DFT results

RbCdSbBr5Cl (P1) was studied in r²SCAN, where its unit cell volume (9 atoms) equals 334.6 Å³ and its volume per atom equals 37.18 Å³. zincblende boron monophosphide (F-43m) was studied in PBEsol, where its unit cell volume equals 92.41 Å³ and its number of atoms in the cell equals 8. CsSr2O6I (R3) was studied in r²SCAN, where its unit cell volume (hexagonal axes, Z = 3) equals 541.5 Å³. Within rVV10, BaHgSe2 (Pmc21) is found to have a unit cell volume of 515.7 Å³ and a number of formula units Z of 4. Within PBEsol, Fe2CoSi (I-4m2) is found to have a unit cell volume (Z = 2) of 84.70 Å³. CaHfTa2O8 (P2) was studied in PBE, where its unit cell volume equals 152.4 Å³ and its number of atoms in the cell equals 12. Within PBEsol, Sn2As2Te5 (Cm) is found to have a unit cell volume (Z = 2) of 534.9 Å³ and a volume per atom of 29.72 Å³. MnCmO4 (I41/amd) was studied in r2SCAN+U, where its unit cell volume equals 333.6 Å³ and its number of atoms in the cell equals 24. WMoO6 (P4cc) was studied in PBEsol, where its unit cell volume equals 215.5 Å³ and its number of formula units Z equals 2. KCu5Si3 (Cmcm) was studied in r²SCAN, where its unit cell volume equals 560.9 Å³, its number of formula units Z equals 4 and its volume per atom equals 15.58 Å³. La3NbO7 (Pnma) was studied in PET-OMat-S (machine-learned potential), where its unit cell volume (Z = 4) equals 681.6 Å³. marcasite-type ruthenium diarsenide was studied in r²SCAN, where its unit cell volume (Z = 2) equals 101.2 Å³ and its volume per atom equals 16.86 Å³.